Calculated properties

- YNiAl2 (space group Cmmm): DFT-r2SCAN width of the hyperbolic region 0.00 eV, mean imaginary dielectric constant ε₂ due to interband transitions at wavelengths of 800 to 2500 nm 24
- PdPt2Zn3 (space group P4/mmm): DFT-r2SCAN width of the hyperbolic region 0.00 eV, mean imaginary dielectric constant ε₂ due to interband transitions at wavelengths of 800 to 2500 nm 15
- Mg5Au4In (space group P4/mmm): DFT-r2SCAN width of the hyperbolic region 0.00 eV, mean imaginary dielectric constant ε₂ due to interband transitions at wavelengths of 800 to 2500 nm 48
- Mg2AuZn3 (space group Fmmm): DFT-r2SCAN width of the hyperbolic region 0.00 eV, mean imaginary dielectric constant ε₂ due to interband transitions at wavelengths of 800 to 2500 nm 44
- MgAg3Zn8 (space group P3m1): DFT-r2SCAN width of the hyperbolic region 0.00 eV, mean imaginary dielectric constant ε₂ due to interband transitions at wavelengths of 800 to 2500 nm 44
- ScBC (space group Immm): DFT-r2SCAN width of the hyperbolic region 0.00 eV, mean imaginary dielectric constant ε₂ due to interband transitions at wavelengths of 800 to 2500 nm 34
- Y2Au4ZnGa3 (space group P-4m2): DFT-r2SCAN width of the hyperbolic region 0.00 eV, mean imaginary dielectric constant ε₂ due to interband transitions at wavelengths of 800 to 2500 nm 33
- BaNi2Ga2 (space group Fddd): DFT-r2SCAN width of the hyperbolic region 0.00 eV, mean imaginary dielectric constant ε₂ due to interband transitions at wavelengths of 800 to 2500 nm 34
- MgZnAl3 (space group P21/m): DFT-r2SCAN width of the hyperbolic region 0.00 eV, mean imaginary dielectric constant ε₂ due to interband transitions at wavelengths of 800 to 2500 nm 98
- Ca2Pt4Ga3Sn (space group P-4m2): DFT-r2SCAN width of the hyperbolic region 0.00 eV, mean imaginary dielectric constant ε₂ due to interband transitions at wavelengths of 800 to 2500 nm 45
- LaRhZn2 (space group Pmmn): DFT-r2SCAN width of the hyperbolic region 0.00 eV, mean imaginary dielectric constant ε₂ due to interband transitions at wavelengths of 800 to 2500 nm 43
- Fe2AuAl (space group I4/mmm): DFT-r2SCAN width of the hyperbolic region 0.00 eV, mean imaginary dielectric constant ε₂ due to interband transitions at wavelengths of 800 to 2500 nm 30
- YScTe2 (space group P-3m1): r2SCAN+rVV10 width of the hyperbolic region 0.00 eV, mean imaginary dielectric constant ε₂ due to interband transitions at wavelengths of 800 to 2500 nm 18
- AgZn5Al4 (space group C2/m): DFT-r2SCAN width of the hyperbolic region 0.00 eV, mean imaginary dielectric constant ε₂ due to interband transitions at wavelengths of 800 to 2500 nm 60
- Sr2Pd5Zn4 (space group Fmmm): DFT-r2SCAN width of the hyperbolic region 0.00 eV, mean imaginary dielectric constant ε₂ due to interband transitions at wavelengths of 800 to 2500 nm 30
- Mg2PdZn (space group Cmcm): DFT-r2SCAN width of the hyperbolic region 0.00 eV, mean imaginary dielectric constant ε₂ due to interband transitions at wavelengths of 800 to 2500 nm 36